r2SCAN meta-GGA run on B3Nb2VZr in Cm, no. 8 finished: cell volume V = 191.1 Å³, number of formula units Z = 2
PET-OMat-S (machine-learned potential) run on Hg2MgS3Se2Zn2 in C2, no. 5 finished: cell volume = 987.2 Å³, number of formula units Z = 4, volume per atom = 24.68 Å³
r2SCAN meta-GGA run on SeThTl in P4/nmm, no. 129 finished: cell volume V = 162.9 Å³, number of formula units Z = 2
HSE06 hybrid DFT run on AlB2-type CrB2 in P6/mmm (remark: doubtful) finished: conventional cell volume = 23.81 Å³, number of atoms in the cell = 3
r²SCAN+rVV10 run on ClNdNi in P-3m1, no. 164 finished: cell volume (Z = 2) = 141.2 Å³, volume per atom = 23.54 Å³
SCAN run on zirconium tin carbide MAX phase finished: volume of the unit cell = 143.6 Å³, number of formula units Z = 2
GFN1-xTB (tight binding) run on Si3Sn in P2/m, no. 10 finished: volume of the unit cell = 192.4 Å³, number of atoms in the cell = 8, volume per atom = 24.06 Å³
r2SCAN meta-GGA run on In2Mg3Pt3 in P6_3/mcm, no. 193 finished: volume of the conventional unit cell (16 atoms) = 300.6 Å³
HSE06 hybrid DFT run on Al3La4Ni in Pmm2, no. 25 finished: unit-cell volume = 222.5 Å³, number of atoms in the cell = 8, volume per atom = 27.81 Å³
DFT (PBEsol) run on PtCoO2 in R-3m finished: volume of the conventional unit cell (hexagonal axes) = 121.0 Å³, number of atoms in the cell = 12
r2SCAN meta-GGA run on YTiCu6 in Pmm2 finished: unit cell volume = 114.8 Å³, number of atoms in the cell = 8, volume per atom = 14.35 Å³
DFT-LDA run on Se3TeVZr in P3m1, no. 156 finished: volume of the conventional unit cell (6 atoms) = 131.3 Å³, volume per atom = 21.89 Å³
r2SCAN meta-GGA run on B2Fe3Ni in Fmm2, no. 42 finished: cell volume V (24 atoms) = 215.9 Å³
r²SCAN+D3(BJ)-ATM run on InNSc2 in Cmcm, no. 63 finished: unit cell volume (16 atoms) = 266.6 Å³, volume per atom = 16.66 Å³
DFT-LDA run on Ag2RbSbTe4 in I-42m, no. 121 finished: unit cell volume = 541.4 Å³, number of atoms in the cell = 16, volume per atom = 33.84 Å³
r²SCAN+D3(BJ) run on In2SSe in R3m, no. 160 finished: unit-cell volume (hexagonal axes) = 334.8 Å³, number of formula units Z = 3
r2SCAN meta-GGA run on fcc Ir in Fm-3m finished: cell volume (4 atoms) = 56.81 Å³
MACE-MPA-0 (machine-learned potential) run on lead zirconate (PbZrO3) in Amm2, no. 38 finished: volume of the conventional unit cell = 152.6 Å³, number of formula units Z = 2
r2SCAN meta-GGA run on AsNi5Si in P4/mmm, no. 123 finished: unit-cell volume = 81.00 Å³, number of atoms in the cell = 7
r2SCAN meta-GGA run on Al8C7Ti in R-3m, no. 166 finished: unit cell volume (hexagonal axes, Z = 3) = 541.0 Å³
r²SCAN+rVV10+SOC run on In2N3Sc in Immm, no. 71 finished: conventional cell volume (12 atoms) = 145.7 Å³, volume per atom = 12.14 Å³
SCAN run on phenacite-type lithium tungstate finished: unit cell volume (hexagonal axes, Z = 18) = 1687 Å³, volume per atom = 13.39 Å³
SevenNet-0 (machine-learned potential) run on As2CaO4 in I4/mmm, no. 139 finished: volume of the unit cell (Z = 2) = 192.8 Å³
HSE06 hybrid DFT run on Ba3GeO4 in Pmn2_1, no. 31 finished: unit cell volume (Z = 2) = 328.2 Å³
DFT (PBEsol) run on BaPtSnZn2 in I4mm, no. 107 finished: unit cell volume (Z = 2) = 225.8 Å³
PBE+D3(BJ) run on BrPZn2 in R3m, no. 160 finished: unit cell volume (hexagonal axes, 12 atoms) = 279.8 Å³
r2SCAN meta-GGA run on InO3Sc in R32, no. 155 finished: conventional cell volume (hexagonal axes, 30 atoms) = 367.3 Å³
PET-MAD-S 1.6 (machine-learned potential) run on BrCl3S2Sr4 in Cm, no. 8 finished: cell volume = 621.8 Å³, number of atoms in the cell = 20
DFT (PBEsol) run on AlGa2O6Sc in Cm, no. 8 finished: conventional cell volume = 218.5 Å³, number of atoms in the cell = 20
r2SCAN meta-GGA run on PbMnO(BO3) in Pnma finished: unit-cell volume (28 atoms) = 348.0 Å³
r2SCAN meta-GGA run on MnRhCoZn in F-43m (remark: doubtful) finished: conventional cell volume (Z = 4) = 207.8 Å³, volume per atom = 12.99 Å³
PBE+D3 run on BaCuSeF in P4/nmm finished: unit cell volume (Z = 2) = 160.0 Å³